InO<sub>3</sub>Ra in #221 | r2SCAN, quasi-harmonic to first order, at constant pressure, with the electrons' part, if any | heat capacity at constant pressure at 300 K (r2SCAN) 115.5 J/(mol K)
AsCrPd<sub>5</sub> in #123 | r²SCAN | energy above hull (E<sub>hull</sub>) 0.0 meV/atom | E<sub>coh</sub> 4.14 eV/atom | Fermi-level density of states 0.53 per eV per atom | Sommerfeld constant without mass enhancement 8.68 mJ/(mol K²) | ρ<sub>calc</sub> 10.04 g/cm^3
Mn4AlGeC2 in P-6m2 | r²SCAN | energy above hull (E<sub>hull</sub>) 56 meV/atom | E<sub>coh</sub> 4.57 eV/atom | Fermi-level density of states 0.47 per eV per atom | Sommerfeld constant without mass enhancement 8.88 mJ/(mol K²) | ρ<sub>calc</sub> 6.38 g/cm^3
AgScTe<sub>2</sub> in #164 | r2SCAN+rVV10 | constant-volume heat capacity at 50 K 51.2 J/(mol K) | constant-volume heat capacity at 100 K 79.6 J/(mol K) | constant-volume heat capacity at 200 K 93.6 J/(mol K) | constant-volume heat capacity at 298 K 96.8 J/(mol K) | constant-volume heat capacity at 600 K 99.2 J/(mol K) | constant-volume heat capacity at 1000 K 99.6 J/(mol K)
FeIn2Se4 in I-42m | r2SCAN+rVV10 | vibrational contribution to the entropy at 50 K 46.2 J/(mol K) | vibrational contribution to the entropy at 100 K 111.3 J/(mol K) | vibrational contribution to the entropy at 200 K 210.0 J/(mol K) | vibrational contribution to the entropy at 298 K 275.1 J/(mol K) | vibrational contribution to the entropy at 600 K 394.1 J/(mol K) | vibrational contribution to the entropy at 1000 K 482.3 J/(mol K)
CaSe<sub>3</sub>Y<sub>2</sub> in #164 | r²SCAN | energy above hull (E<sub>hull</sub>) 0.0 meV/atom | E<sub>coh</sub> 5.10 eV/atom | Fermi-level density of states 0.32 per eV per atom | Sommerfeld constant without mass enhancement 4.50 mJ/(mol K²) | ρ<sub>calc</sub> 5.13 g/cm^3
a-Al<sub>0.61</sub>Mg<sub>0.23</sub>Sr<sub>0.16</sub>O<sub>x</sub>N<sub>y</sub> (N/(N+O) = 0.47) | r2SCAN+rVV10 (remark: a learned potential made the glass) | S<sub>vib</sub> at T = 300 K 1.89 k_B per atom | ZPE 81.9 meV/atom
BaIn<sub>6</sub>La in #25 | r²SCAN | energy above hull (E<sub>hull</sub>) 87 meV/atom | E<sub>coh</sub> 3.04 eV/atom | Fermi-level density of states 0.41 per eV per atom | Sommerfeld constant without mass enhancement 7.76 mJ/(mol K²) | ρ<sub>calc</sub> 6.82 g/cm^3
Mo<sub>2</sub>W in #12 | r²SCAN | energy above hull (E<sub>hull</sub>) 9 meV/atom | E<sub>coh</sub> 6.41 eV/atom | Fermi-level density of states 0.48 per eV per atom | Sommerfeld constant without mass enhancement 3.42 mJ/(mol K²) | ρ<sub>calc</sub> 13.22 g/cm^3 | ΔH<sub>f</sub> (incl. SOC) 0.009 eV/atom
Ga<sub>5</sub>MnU in #123 | r²SCAN | energy above hull (E<sub>hull</sub>) 0.0 meV/atom | E<sub>coh</sub> 3.60 eV/atom | Fermi-level density of states 0.40 per eV per atom | Sommerfeld constant without mass enhancement 6.58 mJ/(mol K²) | ρ<sub>calc</sub> 8.31 g/cm^3 | ΔH<sub>f</sub> (incl. SOC) -0.326 eV/atom
Ca2HfMoO6 in Fm-3m | PBEsol+DMFT | Sommerfeld coefficient γ 37.15 mJ/(mol K²)
Au<sub>3</sub>Ga<sub>2</sub>Sr<sub>2</sub> in #63 | r²SCAN | energy above hull (E<sub>hull</sub>) 12 meV/atom | E<sub>coh</sub> 3.49 eV/atom | Fermi-level density of states 0.37 per eV per atom | Sommerfeld constant without mass enhancement 6.16 mJ/(mol K²) | ρ<sub>calc</sub> 9.23 g/cm^3 | ΔH<sub>f</sub> (incl. SOC) -0.709 eV/atom
Cu<sub>17</sub>LaMg in #160 | r²SCAN | energy above hull (E<sub>hull</sub>) 50 meV/atom | E<sub>coh</sub> 3.81 eV/atom | Fermi-level density of states 0.31 per eV per atom | Sommerfeld constant without mass enhancement 14.1 mJ/(mol K²) | ρ<sub>calc</sub> 8.10 g/cm^3
Rh<sub>9</sub>TiV<sub>2</sub> in #123 | r²SCAN | energy above hull (E<sub>hull</sub>) 0.0 meV/atom | E<sub>coh</sub> 5.76 eV/atom | Fermi-level density of states 0.55 per eV per atom | Sommerfeld constant without mass enhancement 15.7 mJ/(mol K²) | ρ<sub>calc</sub> 10.94 g/cm^3
BaGeIrZn<sub>2</sub> in #123 | r²SCAN | energy above hull (E<sub>hull</sub>) 71 meV/atom | E<sub>coh</sub> 3.63 eV/atom | Fermi-level density of states 0.54 per eV per atom | Sommerfeld constant without mass enhancement 6.40 mJ/(mol K²) | ρ<sub>calc</sub> 7.79 g/cm^3 | ΔH<sub>f</sub> (incl. SOC) -0.434 eV/atom
Al<sub>3</sub>Co in #194 | r²SCAN | energy above hull (E<sub>hull</sub>) 0.0 meV/atom | E<sub>coh</sub> 4.24 eV/atom | Fermi-level density of states 0.17 per eV per atom | Sommerfeld constant without mass enhancement 1.60 mJ/(mol K²) | ρ<sub>calc</sub> 4.22 g/cm^3
Ti5NbRh6 in Immm | r²SCAN | energy above hull (E<sub>hull</sub>) 0.0 meV/atom | E<sub>coh</sub> 6.00 eV/atom | Fermi-level density of states 0.51 per eV per atom | Sommerfeld constant without mass enhancement 14.3 mJ/(mol K²) | ρ<sub>calc</sub> 8.87 g/cm^3
Sr2Au4SnSi3 in P-4m2 | r²SCAN | energy above hull (E<sub>hull</sub>) 44 meV/atom | E<sub>coh</sub> 3.96 eV/atom | Fermi-level density of states 0.34 per eV per atom | Sommerfeld constant without mass enhancement 8.0 mJ/(mol K²) | ρ<sub>calc</sub> 9.13 g/cm^3 | ΔH<sub>f</sub> (incl. SOC) -0.526 eV/atom
FeMnNi<sub>4</sub> in #12 | r²SCAN | energy above hull (E<sub>hull</sub>) 95 meV/atom | E<sub>coh</sub> 4.51 eV/atom | Fermi-level density of states 0.59 per eV per atom | Sommerfeld constant without mass enhancement 8.34 mJ/(mol K²) | ρ<sub>calc</sub> 8.48 g/cm^3
Mn6N in P-31m, +1.6% biaxial strain in the (0001) plane, other dimensions held | PBEsol+DMFT | Sommerfeld coefficient γ 34.412 mJ/(mol K²)
Al<sub>2</sub>CoNi<sub>2</sub>, film, in (10-11) orientation,, ca. 9 Å thick, in the ordered crystal's own setting | PBEsol+DMFT | Sommerfeld coefficient γ 17.915 mJ/(mol K²)
InNb<sub>6</sub>Sn in #200 | PBEsol+DMFT | Sommerfeld coefficient γ 42.136 mJ/(mol K²)
PdY<sub>3</sub>Zn<sub>2</sub> in #123 | PBEsol+DMFT | Sommerfeld coefficient γ 9.420 mJ/(mol K²)
MnTa<sub>2</sub> in #139 | PBEsol+DMFT | Sommerfeld coefficient γ 3.258 mJ/(mol K²)